Computed values

HgB2SnO6 (R-3); PBEsol; volume of the unit cell (hexagonal axes) 332.0 Å³; number of atoms in the cell 30; volume per atom 11.07 Å³
orthorhombic TaMo2GaB4 (Pmmm); r2SCAN; volume of the unit cell (8 atoms) 82.56 Å³
rhombohedral InGa5ScP7 (R3m); r2SCAN; volume of the unit cell (hexagonal axes, 42 atoms) 916.0 Å³
hexagonal PtNi3Si2 (P-6m2); PBEsol; volume of the unit cell 70.75 Å³; number of formula units Z 1
orthorhombic WTiMo2Te8 (Pmm2); rev-vdW-DF2; volume of the unit cell 306.5 Å³; number of formula units Z 1; volume per atom 25.54 Å³
cubic BaTiO3 (Pm-3m); PBEsol; volume of the unit cell 62.69 Å³; number of atoms in the cell 5; volume per atom 12.54 Å³
tetragonal Ir2PdIn3 (P4/mmm); PBEsol; volume of the unit cell (6 atoms) 100.3 Å³; volume per atom 16.72 Å³
cubic Laves phase ScCo2; PBEsol; volume of the unit cell 311.0 Å³; number of formula units Z 8; volume per atom 12.96 Å³
tetragonal pentatitanium trisilicide (I4/mcm); PET-OMat-S (machine-learned potential); volume of the unit cell (32 atoms) 495.1 Å³
MgPrZn (P-62m); PET-OMat-S (machine-learned potential); volume of the unit cell 223.6 Å³; number of atoms in the cell 9
IrPd12Cu7Au12 (Pm-3m); r2SCAN; volume of the unit cell (32 atoms) 485.8 Å³
rhombohedral CaGa2SnO6 (R-3); LDA; volume of the unit cell (hexagonal axes, Z = 3) 379.4 Å³
HfZrMo4 (F-43m); CHGNet 0.3.0 (machine-learned potential); volume of the unit cell (24 atoms) 439.9 Å³
Au8In3Bi (P-6m2); MACE-MPA-0 (machine-learned potential); volume of the unit cell 246.5 Å³; number of formula units Z 1; volume per atom 20.55 Å³
tetragonal BaMg2In (P4/nmm); r2SCAN; volume of the unit cell (Z = 2) 263.3 Å³; volume per atom 32.91 Å³
orthorhombic CsRb5O6 (Imm2); PBE+D3(BJ); volume of the unit cell (Z = 2) 551.7 Å³; volume per atom 22.99 Å³
cubic K4Au3 (I-43d); PBE; volume of the unit cell 1033 Å³; number of formula units Z 4; volume per atom 36.89 Å³
monoclinic In2Al2PSbAs2 (Pm); HSE06; volume of the unit cell 210.5 Å³; number of formula units Z 1
trigonal SrCaAu2Zn2 (P-3m1); r2SCAN; volume of the unit cell 140.0 Å³; number of formula units Z 1
rhombohedral Sr2CuSi (R3m); r2SCAN+rVV10; volume of the unit cell (hexagonal axes) 376.3 Å³; number of formula units Z 3
orthorhombic TaCoNi2 (Pmmn); EAM (force field); volume of the unit cell 96.48 Å³; number of atoms in the cell 8
monoclinic indium disilicate (C2/m); PBEsol; volume of the unit cell (Z = 2) 265.2 Å³; volume per atom 12.05 Å³
orthorhombic BaLaNaS3 (Cmcm); PBEsol; volume of the unit cell 631.3 Å³; number of formula units Z 4; volume per atom 26.30 Å³
Ta3TeS (Cmcm); rVV10; volume of the unit cell (Z = 4) 433.8 Å³